diamond cubic Si (No. 227), C–Ga defect pair (C_i–Ga_Si) by HSE06 (remark: the host may rearrange around Ga_Si–C_i(+1)) => pair binding energy (positive if bound) for (Ga_Si–C_i)⁺ from Ga_Si⁻ + C_i⁺ + h⁺ 1.23 eV